Computed values

## MgTe in F4̄3m
DFT-r2SCAN results
largest normal-mode wavenumber at the simulation cell's Brillouin-zone center: 284.2 cm-1

## Hf₂Nb₅VS₁₂ in P1
DFT-r2SCAN results
largest normal-mode wavenumber at the simulation cell's Brillouin-zone center: 425.5 cm-1
formation energy referenced to the R3̄ phases of HfNb₃S₆ and HfV₃S₆: 4.053 meV/atom